Computed values

r2SCAN gives the Mössbauer signal from 99Ru nuclei in Sc4Ru3Cu (P4/mmm) a mean isomer shift δ with respect to metallic ruthenium of -0.05 mm/s.